Simulation summary

At the DFT-PBEsol level, ScRhPtZn [F-43m] shows a formation energy of -0.87 eV/atom. At the r2SCAN+U+rVV10 level, KSrMnI5 [C2/c] shows a formation energy of -1.42 eV/atom. At the r2SCAN+U+rVV10 level, RbCrSbCl6 [C2] shows a formation energy of -1.38 eV/atom. According to PET-MAD-S 1.6 (machine-learned potential), RbLiPtF6 [P-31c] has a formation energy of -2.37 eV/atom. At the hybrid DFT (HSE06) level, Sc4ZrTaCo6 [I4/mmm] shows a formation energy of -0.48 eV/atom. According to hybrid DFT (HSE06), MoIr3Ni2 [C2/m] has a formation energy of -0.01 eV/atom. According to r2SCAN+D3(BJ), ordered Zr0.25Ti0.75S2 [R-3m] has a formation energy of -1.62 eV/atom. At the r2SCAN+D3(BJ) level, strontium carbonate [Imm2] shows a formation energy of -2.45 eV/atom. Experiment gives SrCO3 (Pnma) a formation enthalpy of -2.5255 eV/atom (298 K). According to PET-OMAD-S (machine-learned potential), calcium diantimonide [Cmcm] has a formation energy of -0.66 eV/atom. According to DFT (r2SCAN), Ag2In8As7Te3 [P1] has a formation energy of -0.32 eV/atom. At the DFT (r2SCAN) level, Ti2VRu [P4/mmm] shows a formation energy of -0.45 eV/atom. According to DFT (r2SCAN), TlSr2MnMoReO12 [C2/c] has a formation energy of -2.17 eV/atom.